Calculated properties

Q: What does r²SCAN give for the 193Ir Mössbauer spectrum of Y5Ir4Zn (P4/mmm)?
A: The average isomer shift relative to Ir metal is 1.46 mm/s.

Task: estimate the r²SCAN result for recoil-free γ-ray resonance absorption by iridium-193 in monoclinic BaIr₄S₈ (C2/m).
Answer: average isomer shift relative to Ir metal -0.49 mm/s

Task: estimate the r²SCAN result for recoil-free γ-ray resonance absorption by iridium-193 in tetragonal Mg₂CrIr₅B₂ (P4/mbm).
Answer: average isomer shift relative to Ir metal -0.03 mm/s

Q: What does r²SCAN give for the 193Ir Mössbauer spectrum of Sr2LaIr9 (R-3m)?
A: The average isomer shift relative to Ir metal is 1.02 mm/s.

Q: What does r²SCAN give for the 193Ir Mössbauer spectrum of V4FeIr5 (P4/mmm)?
A: The average isomer shift relative to Ir metal is 1.15 mm/s.

Q: What does r²SCAN give for the 193Ir Mössbauer spectrum of MgRh4Ir3 (C2/m)?
A: The average isomer shift relative to Ir metal is 0.54 mm/s.

Q: What does r²SCAN give for recoil-free γ-ray resonance absorption by iridium-193 in orthorhombic Sc₆MnIr₅ (Cmmm)?
A: The average isomer shift relative to Ir metal is 1.27 mm/s.